Calculated properties

Na2Ca2AsP in P-4m2 by r2SCAN → unit-cell volume (6 atoms) 159.9 Å³
tantalum tungsten carbide TaWC2 in P3m1 by LDA → unit-cell volume (4 atoms) 52.04 Å³
sodium manganese cobalt arsenide Na2MnCoAs2 in P-4m2 by PET-OMat-S (machine-learned potential) → unit-cell volume 109.8 Å³, number of atoms in the cell 6, volume per atom 18.30 Å³
copper silicide Cu2Si in Cmcm by vdW-DF-cx → unit-cell volume (12 atoms) 144.0 Å³, volume per atom 12.00 Å³
La2MnPt4Ga3 in P-4m2 by r2SCAN → unit-cell volume 195.0 Å³, number of formula units Z 1
mercury bismuth iodide Hg3BiI3 in Pm by PET-OMAD-S (machine-learned potential) → unit-cell volume 271.2 Å³, number of atoms in the cell 7
As3S6Br in P1 by r2SCAN+D4 → unit-cell volume 281.8 Å³, number of atoms in the cell 10
Hg2MgPbS2Te2 in C2 by PET-MAD-S 1.6 (machine-learned potential) → unit-cell volume 500.1 Å³, number of formula units Z 2
AsIn4Sb3 in Amm2 by PBEsol → unit-cell volume 527.7 Å³, number of atoms in the cell 16, volume per atom 32.98 Å³
AcNNdO in P4/mmm by r2SCAN → unit-cell volume (4 atoms) 73.04 Å³
intermetallic Mg4ZnAl in I422 by LDA → unit-cell volume (12 atoms) 231.8 Å³, volume per atom 19.31 Å³
magnesium tin lead arsenide MgSnPbAs2 in Cm by r2SCAN → unit-cell volume 257.1 Å³, number of formula units Z 2